r2SCAN+U gives ScCoSr3O6 in R-3c a root-mean-square displacement of Sr along one axis at 0 K of 0.037 Å, a root-mean-square displacement of Co along one axis at 0 K of 0.034 Å, a root-mean-square displacement of Sc along one axis at 0 K of 0.038 Å and a root-mean-square displacement of O along one axis at 0 K of 0.055 Å.
r²SCAN predicts that Co2ZrAl in Fm-3m has a shear modulus G of 99 GPa and a Young's modulus E of 244 GPa.
r²SCAN predicts that LaCu2InO5 in Pna21 has a volume of 13.4 Å^3/atom.
r²SCAN predicts that InScN2 in P3m1 (pressurized to 8 GPa) has a volume of 14.2 Å^3/atom.
r²SCAN gives RhV4 in C2/m a nearest-neighbour spacing d(V–V) of 2.48 Å and a minimum V–Rh interatomic distance of 2.58 Å.
r²SCAN gives CuBaAs2 in Fmm2 an ε1 at 633 nm of 4.0 and an ε2 at 633 nm of 4.1.
r²SCAN predicts that Ta2CAs in P6_3/mmc has an absorptive part ε2 of the interband dielectric function averaged from 800 to 2500 nm of 27.
r²SCAN gives RuKCs2O4 in I-4 a distance to the convex hull of 37 meV/atom, a crystal binding energy relative to isolated atoms of 3.91 eV per atom and a calculated density of 4.39 g/cm3.